Simulation summary

[r²SCAN] TaNiB2 [Pnma, #62], Si as a dilute alloying solute (remark: it replaces B; with a chemical potential of -0.69 eV for the replaced atom): heat of solution from its element = 0.94 eV
[r²SCAN] Ti7TaN8 [Fm-3m, #225], Pt as a dilute alloying solute (remark: it replaces N; with a chemical potential of -2.33 eV for the replaced atom): heat of solution from its element = 3.94 eV
[r²SCAN] Hf2InC MAX phase [P63/mmc], dilute Al solute (remark: it replaces In; with a chemical potential of -0.94 eV for the replaced atom): heat of solution from its element = -0.67 eV
[r²SCAN] Mn3Sn2 [Pnma], dilute Sc solute (remark: it replaces Mn; with a chemical potential of -0.1 eV for the replaced atom): heat of solution from its element = -0.69 eV
[r²SCAN] AlB2-type MgB2 [P6/mmm], dilute Al solute (remark: it replaces Mg; with a chemical potential of -0.22 eV for the replaced atom): heat of solution from its element = -0.08 eV
[r²SCAN+rVV10] Ag2HgSnSe4 [Pmn21], dilute Cu solute (remark: it replaces Ag; with a chemical potential of -0.17 eV for the replaced atom): heat of solution from its element = -0.30 eV
[r²SCAN] Hf5Ge3 [P63/mcm, #193], dilute Ge-site B (remark: with a chemical potential of -1.13 eV for the replaced atom): heat of solution from its element = 0.27 eV
[r²SCAN] YNi12B6 [R-3m, #166], Sn as a dilute alloying solute (remark: it replaces Ni; with a chemical potential of -0.29 eV for the replaced atom): heat of solution from its element = 1.59 eV
[r²SCAN] orthorhombic W2C, Si as a dilute alloying solute (remark: it replaces W; with a chemical potential of 0.0 eV for the replaced atom): heat of solution from its element = 2.19 eV
[r²SCAN] MnFeGe [P-3m1, #164], P as a dilute alloying solute (remark: it replaces Ge; with a chemical potential of -0.2 eV for the replaced atom): heat of solution from its element = -0.94 eV
[r²SCAN] C40 TaSi2 [P6222], dilute Mo solute (remark: it replaces Ta; with a chemical potential of -1.38 eV for the replaced atom): heat of solution from its element = -1.15 eV
[r²SCAN] epsilon-AuSn2, Si as a dilute alloying solute (remark: it replaces Sn; with a chemical potential of 0.0 eV for the replaced atom): heat of solution from its element = 0.61 eV